Computed values

Q: What does r²SCAN+rVV10 give for C$_8$H$_{14}$N$_4$O$_4$S$_2$Zn (space group C2/c)?
A: The zz component of the Zn electric-field-gradient tensor in its principal axis system is 3.09 ×10²¹ V/m², the Zn-site field-gradient asymmetry parameter is 0.49, the Zn quadrupolar coupling magnitude is 9.10 MHz, the highest-frequency Zn NQR line is 2.62 MHz, the zz component of the S electric-field-gradient tensor in its principal axis system is 21.4 ×10²¹ V/m² and the S-site field-gradient asymmetry parameter is 0.43.

Q: What does r²SCAN give for Nb$_3$Rh on top of ZnO(10$\bar{1}$0)?
A: The interfacial energy is -0.03 J/m2.

Task: estimate the r²SCAN result for SbO$_5$P (space group C2/c) (T/K = 300).
Answer: κ$_{ph}$ ∥ a 6.1 W/m-K, κ$_L$,b 5.2 W/m-K and phonon thermal conductivity parallel to c 8.6 W/m-K

Task: estimate the r²SCAN+rVV10 result for the europium gallium bromide EuGa$_2$Br$_8$ (space group C2/m).
Answer: average QTAIM atomic volume of Eu 21.9 Å^3, average QTAIM atomic volume of Ga 12.7 Å^3 and average QTAIM atomic volume of Br 39.8 Å^3